We ran DFT (r2SCAN) on Li2MgHg3 (P4/mmm) and found that its lightness in the CIE L*a*b* color space is 92, its CIELAB a* (+ red, − green) is 0.00, its CIE b* is -2 and its chroma (C*_ab) is 2.

We ran DFT (r2SCAN) on Co4Ni (#87) and found that its lightness in the CIE L*a*b* color space is 82, its CIELAB a* (+ red, − green) is 3, its CIE b* is 2 and its chroma (C*_ab) is 4.

When Sc2Ir3Al (#65) is calculated with DFT (r2SCAN), the lightness in the CIE L*a*b* color space is 76, the CIELAB a* (+ red, − green) is 1, the CIE b* is 10 and the chroma (C*_ab) is 10.

We ran DFT (r2SCAN) on BaPd2SnSb (#129) and found that its lightness in the CIE L*a*b* color space is 75, its CIELAB a* (+ red, − green) is 6, its CIE b* is 11 and its chroma (C*_ab) is 13.

When Dy6Ni2Sn (Immm) is calculated with DFT (r2SCAN), the lightness in the CIE L*a*b* color space is 77, the CIELAB a* (+ red, − green) is 3, the CIE b* is 2 and the chroma (C*_ab) is 3.

We ran DFT (r2SCAN) on Li2CuSn2 (#141) and found that its lightness in the CIE L*a*b* color space is 65, its CIELAB a* (+ red, − green) is 0.00, its CIE b* is -14 and its chroma (C*_ab) is 14.

When AgBiSe3 (#63) is calculated with r²SCAN+rVV10, the lightness in the CIE L*a*b* color space is 71, the CIELAB a* (+ red, − green) is 2, the CIE b* is -4 and the chroma (C*_ab) is 5.

We ran DFT (r2SCAN) on Ti4Nb2In2C (#139) and found that its lightness in the CIE L*a*b* color space is 77, its CIELAB a* (+ red, − green) is 0.00, its CIE b* is -1 and its chroma (C*_ab) is 1.

When Ba2Mg4ZnIn3 (#115) is calculated with DFT (r2SCAN), the lightness in the CIE L*a*b* color space is 75, the CIELAB a* (+ red, − green) is 4, the CIE b* is -4 and the chroma (C*_ab) is 5.

When HfNbZn4 (#216) is calculated with DFT (r2SCAN), the lightness in the CIE L*a*b* color space is 76, the CIELAB a* (+ red, − green) is -1, the CIE b* is 4 and the chroma (C*_ab) is 4.

We ran r²SCAN+rVV10 on K3AgTe4 (#71) and found that its lightness in the CIE L*a*b* color space is 67, its CIELAB a* (+ red, − green) is 12, its CIE b* is 15 and its chroma (C*_ab) is 19.

We ran DFT (r2SCAN) on YPdSn2 (#129) and found that its lightness in the CIE L*a*b* color space is 78, its CIELAB a* (+ red, − green) is 0.00, its CIE b* is 0.00 and its chroma (C*_ab) is 0.00.

When MgHf4S8 (C2/m) is calculated with DFT (r2SCAN), the lightness in the CIE L*a*b* color space is 52, the CIELAB a* (+ red, − green) is 1, the CIE b* is -20 and the chroma (C*_ab) is 20.

When ErCr2Si2 (#139) is calculated with DFT (r2SCAN), the lightness in the CIE L*a*b* color space is 77, the CIELAB a* (+ red, − green) is 3, the CIE b* is 10 and the chroma (C*_ab) is 10.

When PdTi3Te6 (#148) is calculated with DFT (r2SCAN), the lightness in the CIE L*a*b* color space is 71, the CIELAB a* (+ red, − green) is 1, the CIE b* is 0.00 and the chroma (C*_ab) is 1.

We ran DFT (r2SCAN) on CaIn8 (I4/mmm) and found that its lightness in the CIE L*a*b* color space is 95, its CIELAB a* (+ red, − green) is 0.00, its CIE b* is 0.00 and its chroma (C*_ab) is 1.